When K on Ba's site in BaIn2Se4 in Fddd (site 8b at 0.12 0.12 0.62) is calculated with r2SCAN+rVV10 with HSE06 band edges (remark: further charges may be stable), the full width at half maximum of the emission band at 300 K for electron capture at charge 0 is 0.39 eV.